1. a-Ni₈₂Si₆B₆P₆ (at.%): r2SCAN (remark: a learned potential made the glass) phonon entropy at room temperature 3.37 k_B per atom, vibrational zero-point energy 42.0 meV/atom
2. amorphous Sn76In24 oxide: r²SCAN+rVV10 (remark: a learned potential made the glass) phonon entropy at room temperature 2.43 k_B per atom, vibrational zero-point energy 67.2 meV/atom
3. amorphous Si30Sn27Ga23In20 oxide: r²SCAN+rVV10 (remark: a learned potential made the glass) phonon entropy at room temperature 2.21 k_B per atom, vibrational zero-point energy 79.0 meV/atom
4. amorphous Nb26Pb16Te58 oxide: r²SCAN+rVV10 (remark: a learned potential made the glass) phonon entropy at room temperature 2.95 k_B per atom, vibrational zero-point energy 61.7 meV/atom
5. a-W₅₈Al₂₁Zr₂₁ (at.%): r2SCAN (remark: a learned potential made the glass) phonon entropy at room temperature 4.14 k_B per atom, vibrational zero-point energy 31.5 meV/atom
6. melt-quenched amorphous SiO₂–Y₂O₃–La₂O₃ (89.5 mol% SiO₂, 7.2 mol% Y₂O₃, 3.3 mol% La₂O₃): r²SCAN+rVV10 (remark: a learned potential made the glass) phonon entropy at room temperature 1.88 k_B per atom, vibrational zero-point energy 96.9 meV/atom
7. melt-quenched amorphous SiO₀.₅₅N₀.₉₇: r²SCAN+rVV10 (remark: a learned potential made the glass) phonon entropy at room temperature 1.29 k_B per atom, vibrational zero-point energy 110 meV/atom
8. melt-quenched amorphous TiO₂-ZrO₂-SiO₂ (molar ratio 50:36:14): r²SCAN+rVV10 (remark: a learned potential made the glass) phonon entropy at room temperature 2.07 k_B per atom, vibrational zero-point energy 76.7 meV/atom
9. melt-quenched amorphous TiO₂–ZrO₂–Y₂O₃–Lu₂O₃ (45.8 mol% TiO₂, 33.7 mol% ZrO₂, 12.7 mol% Y₂O₃, 7.8 mol% Lu₂O₃): r²SCAN+rVV10 (remark: a learned potential made the glass) phonon entropy at room temperature 2.29 k_B per atom, vibrational zero-point energy 68.5 meV/atom
10. melt-quenched amorphous In₁₆As₇Te₂₂Se₅₅ (at.%): r²SCAN+rVV10 (remark: a learned potential made the glass) phonon entropy at room temperature 5.40 k_B per atom, vibrational zero-point energy 22.2 meV/atom
11. melt-quenched amorphous HfO₂–SiO₂–Ta₂O₅ (57.6 mol% HfO₂, 37.7 mol% SiO₂, 4.7 mol% Ta₂O₅): r²SCAN+rVV10 (remark: a learned potential made the glass) phonon entropy at room temperature 2.21 k_B per atom, vibrational zero-point energy 80.9 meV/atom
12. melt-quenched amorphous TiO₂–Al₂O₃–HfO₂ (60 mol% TiO₂, 25 mol% Al₂O₃, 15 mol% HfO₂): r²SCAN+rVV10 (remark: a learned potential made the glass) phonon entropy at room temperature 1.91 k_B per atom, vibrational zero-point energy 80.1 meV/atom
13. amorphous In19Ge13Se68: r²SCAN+rVV10 (remark: a learned potential made the glass) phonon entropy at room temperature 4.98 k_B per atom, vibrational zero-point energy 25.8 meV/atom
14. melt-quenched amorphous ZnO-In₂O₃-Ga₂O₃ (molar ratio 51.9:24.4:23.7): r²SCAN+rVV10 (remark: a learned potential made the glass) phonon entropy at room temperature 2.65 k_B per atom, vibrational zero-point energy 62.8 meV/atom
15. melt-quenched amorphous SiO₂–CaO (71 mol% SiO₂, 29 mol% CaO): r²SCAN+rVV10 (remark: a learned potential made the glass) phonon entropy at room temperature 1.94 k_B per atom, vibrational zero-point energy 93.7 meV/atom
16. amorphous Si57Al43 oxynitride with 10% N: r²SCAN+rVV10 (remark: a learned potential made the glass) phonon entropy at room temperature 1.60 k_B per atom, vibrational zero-point energy 99.9 meV/atom